Simulation summary

Crystal; Symmetry; Functional; Remark; Result
CrVO3; C2; r2SCAN+U; -; "electron effective mass m_n* (density of states) 16 m₀; electron effective density of states (Nc) at 300 K 1.5e+21 cm^-3; separation between the lowest conduction band and the next one of the same spin 0.13 eV; m_h 7.0 m₀; density-of-states mass m_d* for holes 9.2 m₀; valence-band effective DOS at 300 K 7e+20 cm^-3"
niobium dioxide; C2/m; r2SCAN with spin–orbit coupling; The undoped crystal's own electrons and holes change the coefficient by 10 μV/K or more up to 10²¹ per cm³ at 300 K, up to 10²¹ at 600 K and up to 10²¹ at 900 K, and the second set's often at heavier doping and lower temperature too. Those values, of which some even have their sign reversed, hang on the overlap, and on giving electrons and holes the same relaxation time. r2SCAN can close a real gap. HSE06 gives these bands a gap of 0.33 eV; "Seebeck coefficient α without doping (third most conductive axis, T = 300 K) 24 μV/K; Seebeck coefficient α without doping (third most conductive axis, T = 600 K) 0 μV/K; Seebeck coefficient α without doping (third most conductive axis, T = 900 K) -28 μV/K"
CaCu4Al2; I4/mmm; r²SCAN; -; "CIE L* 79; CIELAB a* 11; colour coordinate b* -2; CIELAB chroma C* 11"
MgZr3Cu4; I4/mmm; r²SCAN; -; "ρλ along the worst axis 15.5 ×10⁻¹⁶ Ω m²; current spin polarisation P -5 %"